DFT results

We ran DFT-r2SCAN on Cr2 Pd3 Pt3 (No. 69) (non-spin-polarized) (remark: doubtful: it includes the strain energy of another functional's geometry) and found that its energy relative to the ferromagnetic start is 1476 meV per Cr atom.